* Tb$_3$Pd$_7$P$_4$ (C2/m, monoclinic), (001) facet, Pd termination above Tb: r2SCAN WF 3.7 eV
* Ba$_2$RhTeO$_6$ (R-3m, rhombohedral), electrons in the conduction band: HSE06 + SOC maximum power factor divided by relaxation time at 300 K 14 ×10¹⁰ W/(m K² s), maximum power factor divided by relaxation time at 600 K 17 ×10¹⁰ W/(m K² s), maximum power factor divided by relaxation time at 900 K 21 ×10¹⁰ W/(m K² s)
* BaCu(SeO$_3$)$_2$ (Pmn2$_1$, orthorhombic): r2SCAN shifted to the HSE06 gap n$_∞$ 1.82, optical permittivity ε$_{opt}$ 3.30, real refractive index (589 nm) 1.85, optical birefringence (λ → ∞) 0.035, birefringence (λ = 589 nm) 0.045, ν$_d$ 33
* ordered SrSe$_{0.8}$S$_{0.2}$ (I4/mmm, tetragonal): r2SCAN+rVV10 shear modulus of elasticity 31.8 GPa, modulus of elasticity in tension 78.1 GPa, Poisson's ratio ν 0.23, density ρ 4.38 g/cm^3, bulk modulus (K) 48.0 GPa, universal elastic anisotropy (A$_U$) 0.67
* ScRuIn$_3$ (Pm-3m, cubic): r2SCAN electric field gradient V$_{zz}$ at Sc 3.01 ×10²¹ V/m², electric field gradient asymmetry η at the scandium nucleus 0.00, abs(C$_Q$) for Sc 16.0 MHz, frequency of the uppermost Sc NQR line 3.43 MHz, electric field gradient V$_{zz}$ at Ru 0.66 ×10²¹ V/m², electric field gradient asymmetry η at the ruthenium nucleus 0.00
* Mg3Ga2 (R-3c): r2SCAN Fermi-level DOS projected onto Ga 4s orbitals (per eV per Ga atom) 0.068, Fermi-level DOS projected onto Ga 4p orbitals (per eV per Ga atom) 0.54
* TiTaMoIr (F-43m): r2SCAN formation energy from the elements -0.6 eV atom⁻¹
* LaPdPtGa (P-6m2, hexagonal): r2SCAN wavelength of the dip in reflectivity 480 nm, reflectivity at the dip 38 %